{"compound": "orthorhombic Cr₃B₄", "space_group": "Immm, orthorhombic", "system": "dilute limit of Cu doping", "method": "r²SCAN", "remark": "it replaces Cr", "solution energy at the solubility limit [eV]": 0.91, "relaxation volume ΔV_rel [Å³ per solute atom]": 0.1}
{"compound": "stannite-type Cu₂ZnGeTe₄", "system": "dilute limit of P doping", "method": "r2SCAN+rVV10", "remark": "it replaces Te", "solution energy at the solubility limit [eV]": 0.46, "relaxation volume ΔV_rel [Å³ per solute atom]": -20.8}
{"compound": "tetragonal V₅SiC₂", "space_group": "I4/mcm, tetragonal", "system": "dilute limit of Sr doping", "method": "r²SCAN", "remark": "it replaces V", "solution energy at the solubility limit [eV]": 6.52, "relaxation volume ΔV_rel [Å³ per solute atom]": 14.9}
{"compound": "L10 MnPt", "system": "dilute limit of Fe doping", "method": "r²SCAN", "remark": "it replaces Mn", "solution energy at the solubility limit [eV]": 0.38, "relaxation volume ΔV_rel [Å³ per solute atom]": -0.5, "impurity magnetic moment [μ_B]": 3.4}
{"compound": "tetragonal DyRu₂Si₂", "space_group": "I4/mmm, tetragonal", "system": "dilute B(Si)", "method": "r²SCAN", "solution energy at the solubility limit [eV]": 0.53, "relaxation volume ΔV_rel [Å³ per solute atom]": -4.6}
{"compound": "MnP-type NiSi", "space_group": "Pnma, orthorhombic", "system": "dilute limit of Bi doping", "method": "r²SCAN", "remark": "it replaces Si", "solution energy at the solubility limit [eV]": 2.61, "relaxation volume ΔV_rel [Å³ per solute atom]": 14.0}
{"compound": "pyrochlore iridate Y₂Ir₂O₇", "system": "dilute limit of Sn doping", "method": "r²SCAN", "remark": "it replaces Ir", "solution energy at the solubility limit [eV]": 0.34, "relaxation volume ΔV_rel [Å³ per solute atom]": 4.6}
{"compound": "cubic TiW₃", "space_group": "Fm3̄m, cubic", "system": "dilute limit of Mn doping", "method": "r²SCAN", "remark": "it replaces W", "solution energy at the solubility limit [eV]": 0.34, "relaxation volume ΔV_rel [Å³ per solute atom]": -1.8, "impurity magnetic moment [μ_B]": 3.1}